First-principles data

When Sr2Pb2Cu2RuO8Cl [P4/mmm] is calculated with r²SCAN+U, the EFG tensor eigenvalue V_zz for Cu is -12.7 ×10²¹ V/m², the (V_xx − V_yy)/V_zz at the Cu site is 0.00, the modulus of the copper nuclear quadrupole coupling e²Qq/h is 67.6 MHz, the highest-frequency Cu NQR line is 33.8 MHz, the EFG tensor eigenvalue V_zz for Ru is -15.4 ×10²¹ V/m² and the (V_xx − V_yy)/V_zz at the Ru site is 0.00.
When Pd2Pt3Ga [C2/m] is calculated with r2SCAN meta-GGA, the EFG tensor eigenvalue V_zz for Ga is -7.08 ×10²¹ V/m², the (V_xx − V_yy)/V_zz at the Ga site is 0.02, the modulus of the gallium nuclear quadrupole coupling e²Qq/h is 29.3 MHz and the highest-frequency Ga NQR line is 14.6 MHz.
When Rh3IrZn2 [P4/mmm] is calculated with r2SCAN meta-GGA, the EFG tensor eigenvalue V_zz for Zn is -1.52 ×10²¹ V/m², the (V_xx − V_yy)/V_zz at the Zn site is 0.00, the modulus of the zinc nuclear quadrupole coupling e²Qq/h is 4.50 MHz and the highest-frequency Zn NQR line is 1.35 MHz.
When Ti6VSb2 [P-62m] is calculated with r2SCAN meta-GGA, the EFG tensor eigenvalue V_zz for V is 2.72 ×10²¹ V/m², the (V_xx − V_yy)/V_zz at the V site is 0.00, the modulus of the vanadium nuclear quadrupole coupling e²Qq/h is 3.42 MHz, the highest-frequency V NQR line is 0.733 MHz, the EFG tensor eigenvalue V_zz for Sb is 5.83 ×10²¹ V/m² and the (V_xx − V_yy)/V_zz at the Sb site is 0.00.
When MgZn2In [Amm2] is calculated with r2SCAN meta-GGA, the EFG tensor eigenvalue V_zz for Mg is -0.59 ×10²¹ V/m², the (V_xx − V_yy)/V_zz at the Mg site is 0.11, the modulus of the magnesium nuclear quadrupole coupling e²Qq/h is 2.84 MHz, the highest-frequency Mg NQR line is 0.849 MHz, the EFG tensor eigenvalue V_zz for In is 6.67 ×10²¹ V/m² and the (V_xx − V_yy)/V_zz at the In site is 0.35.
When C7H7ClCoN2O4 [C2/c] is calculated with r²SCAN+rVV10, the EFG tensor eigenvalue V_zz for Co is 10.8 ×10²¹ V/m², the (V_xx − V_yy)/V_zz at the Co site is 0.31, the modulus of the cobalt nuclear quadrupole coupling e²Qq/h is 110 MHz, the highest-frequency Co NQR line is 23.3 MHz, the EFG tensor eigenvalue V_zz for N is -4.60 ×10²¹ V/m² and the (V_xx − V_yy)/V_zz at the N site is 0.02.
We ran r2SCAN meta-GGA on ThNb3O9 [P2_1/m] and found that its EFG tensor eigenvalue V_zz for Th is 34.8 ×10²¹ V/m², its (V_xx − V_yy)/V_zz at the Th site is 0.07, its modulus of the thorium nuclear quadrupole coupling e²Qq/h is 2614 MHz and its highest-frequency Th NQR line is 783 MHz.
When Cu2AlGeTe4 [I-42m] is calculated with r²SCAN+rVV10, the EFG tensor eigenvalue V_zz for Te is 26.3 ×10²¹ V/m² and the (V_xx − V_yy)/V_zz at the Te site is 0.88.
We ran r2SCAN meta-GGA on GdMgCu [P-62m] and found that its EFG tensor eigenvalue V_zz for Gd is 5.50 ×10²¹ V/m², its (V_xx − V_yy)/V_zz at the Gd site is 0.16, its modulus of the gadolinium nuclear quadrupole coupling e²Qq/h is 169 MHz, its highest-frequency Gd NQR line is 84.8 MHz, its EFG tensor eigenvalue V_zz for Mg is -0.38 ×10²¹ V/m² and its (V_xx − V_yy)/V_zz at the Mg site is 0.42.
When Sr3RhAg2 [Pnma] is calculated with r2SCAN meta-GGA, the EFG tensor eigenvalue V_zz for Rh is 4.96 ×10²¹ V/m² and the (V_xx − V_yy)/V_zz at the Rh site is 0.36.
When Ca3Ir4Ga4 [I-43m] is calculated with r2SCAN meta-GGA, the EFG tensor eigenvalue V_zz for Ca is -5.37 ×10²¹ V/m², the (V_xx − V_yy)/V_zz at the Ca site is 0.00, the modulus of the calcium nuclear quadrupole coupling e²Qq/h is 5.29 MHz, the highest-frequency Ca NQR line is 1.13 MHz, the EFG tensor eigenvalue V_zz for Ga is -11.5 ×10²¹ V/m² and the (V_xx − V_yy)/V_zz at the Ga site is 0.00.
When Nb4AlC3 MAX phase is calculated with r2SCAN meta-GGA, the EFG tensor eigenvalue V_zz for Al is -4.45 ×10²¹ V/m², the (V_xx − V_yy)/V_zz at the Al site is 0.00, the modulus of the aluminum nuclear quadrupole coupling e²Qq/h is 15.8 MHz and the highest-frequency Al NQR line is 4.73 MHz.
We ran r2SCAN meta-GGA on CaPb(CO3)2 [R-3] and found that its EFG tensor eigenvalue V_zz for Ca is -1.17 ×10²¹ V/m², its (V_xx − V_yy)/V_zz at the Ca site is 0.00, its modulus of the calcium nuclear quadrupole coupling e²Qq/h is 1.16 MHz, its highest-frequency Ca NQR line is 0.248 MHz, its EFG tensor eigenvalue V_zz for Pb is -4.34 ×10²¹ V/m² and its (V_xx − V_yy)/V_zz at the Pb site is 0.00.
When CaFe2Br8 [C2/m] is calculated with r²SCAN+U+rVV10, the EFG tensor eigenvalue V_zz for Ca is -0.89 ×10²¹ V/m², the (V_xx − V_yy)/V_zz at the Ca site is 0.36, the modulus of the calcium nuclear quadrupole coupling e²Qq/h is 0.881 MHz, the highest-frequency Ca NQR line is 0.186 MHz, the EFG tensor eigenvalue V_zz for Fe is -3.97 ×10²¹ V/m² and the (V_xx − V_yy)/V_zz at the Fe site is 0.44.
We ran r2SCAN meta-GGA on Y2Sc3In4 [Pnma] and found that its EFG tensor eigenvalue V_zz for Y is 2.18 ×10²¹ V/m² and its (V_xx − V_yy)/V_zz at the Y site is 0.91.
When Ba6AgIn2N [P21/c] is calculated with r2SCAN meta-GGA, the EFG tensor eigenvalue V_zz for Ag is 1.89 ×10²¹ V/m², the (V_xx − V_yy)/V_zz at the Ag site is 0.45, the EFG tensor eigenvalue V_zz for In is -3.02 ×10²¹ V/m², the (V_xx − V_yy)/V_zz at the In site is 0.92, the modulus of the indium nuclear quadrupole coupling e²Qq/h is 56.3 MHz and the highest-frequency In NQR line is 8.71 MHz.